Task: estimate the DFT-PBEsol result for cubic Cs2LiInCl6 (space group Fm-3m).
Answer: unit cell volume (Z = 4) 1068 Å³

Q: What does GFN1-xTB (tight binding) give for NbW3SSe7 (space group P3m1)?
A: The unit cell volume is 219.6 Å³, the number of atoms in the cell is 12 and the volume per atom is 18.30 Å³.

Task: estimate the DFT (r2SCAN) result for hexagonal SrSnO3 (space group P63/mmc).
Answer: unit cell volume 154.5 Å³, number of atoms in the cell 10 and volume per atom 15.45 Å³

Task: estimate the DFT-PBE result for tetragonal Co2HfSi2 (space group I4/mmm).
Answer: unit cell volume (Z = 2) 134.5 Å³ and volume per atom 13.45 Å³

Q: What does hybrid DFT (HSE06) give for tetragonal IrPt4 (space group I4/m)?
A: The unit cell volume (Z = 2) is 148.9 Å³ and the volume per atom is 14.89 Å³.

Q: What does AM05 give for orthorhombic Sr5CaZn6 (space group Cmmm)?
A: The unit cell volume is 638.7 Å³ and the number of formula units Z is 2.

Task: estimate the DFT-PBE result for L11 PtCu.
Answer: unit cell volume (hexagonal axes) 84.27 Å³, number of formula units Z 3 and volume per atom 14.05 Å³

Task: estimate the vdW-DF3-opt2 result for NaAu3ZrTe4 (space group Ima2).
Answer: unit cell volume 1094 Å³ and number of formula units Z 4

Task: estimate the GFN1-xTB (tight binding) result for zinc-blende SnGe.
Answer: unit cell volume 226.1 Å³ and number of formula units Z 4

Q: What does rVV10 give for triclinic C14H12Ag2F6N4O4 (space group P-1)?
A: The unit cell volume is 438.7 Å³ and the number of formula units Z is 1.

Task: estimate the PET-MAD-S 1.6 (machine-learned potential) result for LiBaInCl6 (space group P312).
Answer: unit cell volume (9 atoms) 251.5 Å³ and volume per atom 27.95 Å³

Q: What does DFT (r2SCAN) give for hexagonal MgAg4In2 (space group P63/mmc)?
A: The unit cell volume (Z = 2) is 273.8 Å³.

Q: What does DFT (r2SCAN) give for YTl2BiSeS3 (space group Pm)?
A: The unit cell volume is 220.4 Å³, the number of atoms in the cell is 8 and the volume per atom is 27.55 Å³.

Task: estimate the r²SCAN+rVV10 result for rhombohedral CeThO4 (space group R-3m).
Answer: unit cell volume (hexagonal axes) 749.5 Å³, number of formula units Z 9 and volume per atom 13.88 Å³

Task: estimate the r²SCAN+rVV10 result for tetragonal WCo2Ni (space group P4/mmm).
Answer: unit cell volume (4 atoms) 45.12 Å³ and volume per atom 11.28 Å³

Task: estimate the DFT (r2SCAN) result for Sn3Ge2 (space group P4/mbm).
Answer: unit cell volume 239.3 Å³ and number of formula units Z 2

Q: What does DFT (r2SCAN) give for CaPtGe (space group Imm2)?
A: The unit cell volume (Z = 4) is 237.4 Å³.

Q: What does DFT (r2SCAN) give for orthorhombic BaSrSb2O4Cl2 (space group Amm2)?
A: The unit cell volume is 400.3 Å³ and the number of formula units Z is 2.

Q: What does DFT-PBEsol give for tetragonal LaFeSi (space group P4/nmm)?
A: The unit cell volume is 115.1 Å³, the number of atoms in the cell is 6 and the volume per atom is 19.19 Å³.

Q: What does rVV10 give for trigonal HfMoWO8 (space group P3m1) (remark: doubtful: it relaxed to a cell whose proportions differ from the given one's by over 8%)?
A: The unit cell volume is 176.0 Å³ and the number of atoms in the cell is 11.

Q: What does DFT (r2SCAN) give for orthorhombic Ba2Zr2AsP (space group Imma)?
A: The unit cell volume (24 atoms) is 788.0 Å³.

Task: estimate the PET-OMat-S (machine-learned potential) result for C16 Al2Cu.
Answer: unit cell volume (12 atoms) 178.5 Å³ and volume per atom 14.87 Å³

Q: What does BEEF-vdW give for orthorhombic Sc2MnNi2 (space group Immm) (remark: not the ground state)?
A: The unit cell volume (10 atoms) is 162.9 Å³.

Q: What does r²SCAN+rVV10 give for cubic Cs2TiBr6 (space group Fm-3m)?
A: The unit cell volume is 1197 Å³, the number of formula units Z is 4 and the volume per atom is 33.25 Å³.